First-principles data

formula, space group, theory, remark, result
Hg2MgZn3S6, Cm, r²SCAN+D3(BJ), -, volume of the conventional unit cell 522.3 Å³; number of atoms in the cell 24; volume per atom 21.76 Å³
Au2NiAg, F-43m, PBEsol, -, unit cell volume (Z = 4) 246.2 Å³
Ta2NiAl3, P63/mmc, SevenNet-l3i5 (machine-learned potential), -, unit cell volume (Z = 2) 177.3 Å³
SrRuO3, Pnma, MACE-MPA-0 (machine-learned potential), -, volume of the conventional unit cell 250.9 Å³; number of atoms in the cell 20; volume per atom 12.54 Å³
CdBiAsO5, P-1, SevenNet-l3i5 (machine-learned potential), -, unit-cell volume (Z = 2) 247.3 Å³
SnV3O9, Cc, r²SCAN+U, -, unit-cell volume 840.8 Å³; number of atoms in the cell 52
NiPdO2, R-3m, r²SCAN, -, unit cell volume (hexagonal axes) 127.9 Å³; number of atoms in the cell 12; volume per atom 10.66 Å³
NbMo2Se4, C2/m, PBEsol, -, unit-cell volume 255.6 Å³; number of atoms in the cell 14; volume per atom 18.26 Å³
RhAu3Cu4, C2/m, PBEsol, doubtful: it relaxed to a cell whose proportions differ from the given one's by over 8%, volume of the unit cell 219.9 Å³; number of atoms in the cell 16
HfPd2Zn, I4/mmm, r²SCAN, -, unit cell volume 126.1 Å³; number of atoms in the cell 8
TaPtSi, F-43m, PET-OMat-S (machine-learned potential), -, volume of the unit cell 214.9 Å³; number of atoms in the cell 12
CsNaPH, P3m1, r²SCAN+D4, -, volume of the conventional unit cell 108.7 Å³; number of formula units Z 1; volume per atom 27.16 Å³
Mo2ZnC, R-3m, rev-vdW-DF2, -, conventional cell volume (hexagonal axes) 161.7 Å³; number of formula units Z 3; volume per atom 13.47 Å³
RuRh4Ga5, P4/mmm, r²SCAN, -, cell volume V 135.1 Å³; number of formula units Z 1
Cu2InAlO4, P2/m, PBEsol+D3(BJ), -, volume of the unit cell 92.39 Å³; number of formula units Z 1
ZrTi3In2N2, P3m1, r²SCANh, -, unit cell volume 120.1 Å³; number of atoms in the cell 8; volume per atom 15.01 Å³
InYTe3, Cc, PBE, -, volume of the unit cell 750.9 Å³; number of atoms in the cell 20
Fe4Pd2PtNi, C2/m, PBE, -, cell volume (Z = 2) 212.2 Å³
tetragonal Rb2KScF6, -, PBEsol, -, unit cell volume (20 atoms) 359.8 Å³
Ca2FeCrO4, I4/mmm, r²SCAN, -, unit cell volume (16 atoms) 194.2 Å³; volume per atom 12.14 Å³
TiW2TaSi4, Pmm2, PBEsol, -, volume of the unit cell (8 atoms) 118.6 Å³
Rb2SnF6, P-3m1, r²SCAN, -, conventional cell volume (9 atoms) 151.4 Å³; volume per atom 16.82 Å³
anatase titanium dioxide, I41/amd, PBE, -, unit cell volume (12 atoms) 140.2 Å³
PbSnS2, P4/mmm, r²SCAN, -, unit-cell volume (Z = 1) 102.6 Å³
Hg2CdSbF6, P-31m, r²SCAN+rVV10, -, volume of the conventional unit cell (Z = 1) 163.2 Å³
MgTiPt6, P4/mmm, PBEsol, -, volume of the conventional unit cell 118.7 Å³; number of formula units Z 1; volume per atom 14.83 Å³
Si2NH7, P21, r²SCAN+D4, -, cell volume 232.4 Å³; number of formula units Z 2
AlGa2P3O12, C2, PBE, -, unit cell volume (36 atoms) 490.7 Å³
CuAl3, C2/m, HSE12s+SOC, -, unit cell volume (Z = 2) 121.3 Å³; volume per atom 15.16 Å³
C17H11N2O4Re, P-1, r²SCAN+rVV10, -, unit cell volume (Z = 2) 749.0 Å³
GeHfO3, R3m, r²SCAN, -, "conventional cell volume (hexagonal axes, 15 atoms) 211.0 Å³"
CsRbV2N4, F-43m, HSE06, -, volume of the conventional unit cell 558.8 Å³; number of formula units Z 4